Computed values

## Pt₂Te₃ [No. 166]
r2SCAN+rVV10 results
directionally averaged linear thermal expansion coefficient α_L at 100 K: 8.5 ×10⁻⁶ K⁻¹
directionally averaged linear thermal expansion coefficient α_L at 200 K: 9.9 ×10⁻⁶ K⁻¹
directionally averaged linear thermal expansion coefficient α_L at room temperature: 10.3 ×10⁻⁶ K⁻¹
directionally averaged linear thermal expansion coefficient α_L at 400 K: 10.4 ×10⁻⁶ K⁻¹
directionally averaged linear thermal expansion coefficient α_L at 500 K: 10.6 ×10⁻⁶ K⁻¹
directionally averaged linear thermal expansion coefficient α_L at 700 K: 10.7 ×10⁻⁶ K⁻¹

## FeB₄ [No. 58]
DFT-r2SCAN results
directionally averaged linear thermal expansion coefficient α_L at 100 K: 1.2 ×10⁻⁶ K⁻¹
directionally averaged linear thermal expansion coefficient α_L at 200 K: 4.0 ×10⁻⁶ K⁻¹
directionally averaged linear thermal expansion coefficient α_L at room temperature: 6.1 ×10⁻⁶ K⁻¹
directionally averaged linear thermal expansion coefficient α_L at 400 K: 7.5 ×10⁻⁶ K⁻¹
directionally averaged linear thermal expansion coefficient α_L at 500 K: 8.3 ×10⁻⁶ K⁻¹
directionally averaged linear thermal expansion coefficient α_L at 700 K: 9.1 ×10⁻⁶ K⁻¹

## Hf₃GeO₈ [No. 215]
DFT-r2SCAN results
directionally averaged linear thermal expansion coefficient α_L at 100 K: 2.7 ×10⁻⁶ K⁻¹
directionally averaged linear thermal expansion coefficient α_L at 200 K: 4.9 ×10⁻⁶ K⁻¹
directionally averaged linear thermal expansion coefficient α_L at room temperature: 6.1 ×10⁻⁶ K⁻¹
directionally averaged linear thermal expansion coefficient α_L at 400 K: 6.8 ×10⁻⁶ K⁻¹
directionally averaged linear thermal expansion coefficient α_L at 500 K: 7.2 ×10⁻⁶ K⁻¹
directionally averaged linear thermal expansion coefficient α_L at 700 K: 7.6 ×10⁻⁶ K⁻¹

## black P [Cmce]
r2SCAN+rVV10 results
directionally averaged linear thermal expansion coefficient α_L at 1000 K: 7.8 ×10⁻⁶ K⁻¹
directionally averaged linear thermal expansion coefficient α_L at 1300 K: 7.7 ×10⁻⁶ K⁻¹

## Zn₅Ca [No. 191]
DFT-r2SCAN results
directionally averaged linear thermal expansion coefficient α_L at 100 K: 15.9 ×10⁻⁶ K⁻¹
directionally averaged linear thermal expansion coefficient α_L at 200 K: 20.0 ×10⁻⁶ K⁻¹
directionally averaged linear thermal expansion coefficient α_L at room temperature: 21.0 ×10⁻⁶ K⁻¹
directionally averaged linear thermal expansion coefficient α_L at 400 K: 22.0 ×10⁻⁶ K⁻¹
directionally averaged linear thermal expansion coefficient α_L at 500 K: 22.0 ×10⁻⁶ K⁻¹
directionally averaged linear thermal expansion coefficient α_L at 700 K: 22.0 ×10⁻⁶ K⁻¹